DFT results

According to PET-MAD-S 1.6 (machine-learned potential), RbTlP (C2/m) has a unit cell volume (12 atoms) of 366.3 Å³.
According to PET-OMAD-S (machine-learned potential), In2PAs (R3m) has a unit cell volume (hexagonal axes) of 643.0 Å³ and a number of atoms in the cell of 24.
According to PET-OMAD-S (machine-learned potential), Ba2Ag4Sn3Pb (P-4m2) has a unit cell volume (Z = 1) of 262.6 Å³.
According to HSE, Mg2TaO3 (P-3m1) has a unit cell volume (Z = 1) of 57.90 Å³.
At the GGA-PBEsol level, Ge5SiN8 (I-4) shows a unit cell volume of 307.6 Å³ and a number of formula units Z of 2.
At the PET-MAD-S 1.6 (machine-learned potential) level, LiMoOsAl (F-43m) shows a unit cell volume of 221.5 Å³, a number of atoms in the cell of 16 and a volume per atom of 13.85 Å³.
According to vdW-DF2, CaAuO2 (C2/m) has a unit cell volume of 242.4 Å³ and a number of atoms in the cell of 16.
According to r²SCAN, PbZn7O8 (P3m1) has a unit cell volume of 204.3 Å³ and a number of formula units Z of 1.
At the r2SCAN+rVV10 level, LaAt4 (P-1) shows a unit cell volume of 459.5 Å³ and a number of formula units Z of 2.
At the HSEsol level, CsPd2AuSe4 (C2/m) shows a unit cell volume of 473.3 Å³ and a number of atoms in the cell of 16.
According to HSE, silver zinc tin sulfide (I-42m) has a unit cell volume (Z = 2) of 370.9 Å³.
At the r²SCAN level, cubic double perovskite lead scandium tantalate shows a unit cell volume (40 atoms) of 538.0 Å³.